{"formula": "BaGe4O9", "sg": "P321", "case": "(10-11) surface, ending in half a plane of O over Ge, from the bulk band edges", "xc": "DFT-HSE06", "surface ionization energy [eV]": 8.75}
{"formula": "Cd2Zn2TeSe3(101)", "sg": "C2", "case": "terminated by ZnSe over Cd2TeSe, from the bulk band edges", "xc": "r2SCAN+rVV10", "surface ionization energy [eV]": 5.79}
{"formula": "Na2NbO2(AsO4)", "sg": "C2/c", "case": "(110) slab, terminated by 2 O over Na, from the bulk band edges", "xc": "DFT-r2SCAN", "surface ionization energy [eV]": 7.41}
{"formula": "MgIn2F4", "sg": "C2/c", "case": "(110) surface, ending in In over F, from the bulk band edges", "xc": "DFT-r2SCAN", "surface ionization energy [eV]": 4.21}
{"formula": "double perovskite barium dysprosium niobate(100)", "case": "terminated by DyNbO4 over O, from the bulk band edges", "xc": "DFT-r2SCAN", "remark": "4f levels left out", "surface ionization energy [eV]": 5.55}
{"formula": "LuAP (LuAlO3)", "sg": "Pnma", "case": "(100) slab, terminated by 2 O over Lu, from the bulk band edges", "xc": "DFT-r2SCAN", "surface ionization energy [eV]": 7.08}
{"formula": "Ca4Ti3O10", "sg": "Pbca", "case": "(001) surface", "xc": "r2SCAN+rVV10", "surface ionization energy [eV]": 4.62}
{"formula": "orthorhombic magnesium germanium nitride(010)", "case": "terminated by N over MgGe, from the bulk band edges", "xc": "DFT-r2SCAN", "surface ionization energy [eV]": 5.93}
{"formula": "Ba2TeSe(10-11)", "sg": "R-3m", "case": "terminated by half a layer of Se over Ba, from the bulk band edges", "xc": "DFT-HSE06", "surface ionization energy [eV]": 5.17}
{"formula": "scheelite-type barium tungstate(001)", "case": "terminated by 2 O over BaW, from the bulk band edges", "xc": "DFT-r2SCAN", "surface ionization energy [eV]": 7.35}
{"formula": "rubidium auride (RbAu)", "sg": "Pm-3m", "case": "(110) slab, terminated by RbAu over RbAu, from the bulk band edges", "xc": "DFT-HSE06", "surface ionization energy [eV]": 3.04}
{"formula": "delafossite cuprous aluminate(01-12)", "sg": "R-3m", "xc": "DFT-r2SCAN", "surface ionization energy [eV]": 4.78}